DFT results

r2SCAN with HSE06 band edges run on MoO3 (space group Pna21), interstitial O finished: trap level E_t − E_v (+/2+) = 0.98 eV, trap depth E_c − E_t (+/2+) = 2.10 eV, trap level E_t − E_v (0/+) = 1.88 eV, donor ionization energy (0/+) = 1.20 eV, trap level E_t − E_v (2-/0) = 2.30 eV, trap depth E_c − E_t (2-/0) = 0.78 eV
DFT-r2SCAN run on AgAl5Ga4 (space group C2/m) finished: reflectivity (450 nm) = 89 %, reflectivity (550 nm) = 91 %, reflectivity (633 nm) = 91 %, reflectivity (650 nm) = 91 %
DFT-r2SCAN run on La2Sn2Sr (space group P4/mbm) finished: La–Sn nearest-neighbor distance = 3.32 Å, Sr–Sn nearest-neighbor distance = 3.38 Å
r2SCAN+rVV10 and r2SCAN run on AsSbSr2Zn (space group Cmc2_1) finished: position of the strongest infrared absorption band = 153 cm⁻¹, integrated intensity of the strongest infrared absorption band = 247 km/mol, sum of IR intensities = 1146 km/mol, largest ω_LO among the polar modes = 199 cm⁻¹
DFT-HSE06 run on AsCdPSn (space group I2_12_12_1) finished: theoretical minimum direct band gap = 0.75 eV
DFT-r2SCAN run on AlNdNi (space group P-62m) finished: plasma energy = 3.07 eV, r.m.s. Fermi speed = 3.07 ×10⁵ m/s, resistivity–mean free path product (ρλ) = 18.1 ×10⁻¹⁶ Ω m², ω_p,min = 2.45 eV, ħω_p (max) = 4.03 eV, resistivity × MFP along the best axis = 10.8 ×10⁻¹⁶ Ω m²
r2SCAN+rVV10 run on BaF2SeSr (space group P4mm) finished: Sr–F nearest-neighbor distance = 2.37 Å, Ba–F nearest-neighbor distance = 2.84 Å, Sr–Se nearest-neighbor distance = 2.97 Å
r2SCAN+rVV10 run on Im-3m W(110) on I41/amd Sn(100), fit 3 finished: W_sep = 3.01 J m⁻², minimum interfacial distance = 2.73 Å, work function difference (W minus Sn) = 1.06 eV
DFT-r2SCAN run on AuTa2 (space group P4_2/mnm), (001) surface, outermost layer a half-occupied layer of Ta, subsurface Ta6Au5 finished: WF = 4.27 eV
r2SCAN+rVV10 shifted to the HSE06 gap run on MnNpSe3Tl (space group P2_1/m) finished: refractive index at 589 nm at 48° to the c axis = 2.45, refractive index at 589 nm in a direction 34° from the a axis = 2.81, refractive index for 589 nm light polarised parallel to the b-axis = 3.52
DFT-r2SCAN run on AlPt5Sc6 (space group P2/m) finished: bare conduction-electron plasma energy E_p = 4.66 eV, smallest eigenvalue of the unscreened plasma frequency tensor = 4.41 eV, energy of the lowest plasmon mode = 12.66 eV, Q_LSP (−ε′/ε″) at 633 nm = 0.48, total solar absorptance of an opaque surface = 41 %, visible light transmission (VLT) through a 10 nm film = 46 %
r2SCAN+U run on CoEr2O14S2Te2 (space group P-1) finished: absolute difference between majority- and minority-spin VBM energies = 0.03 eV, energy of the other spin channel's band edge above the conduction band minimum = 0.38 eV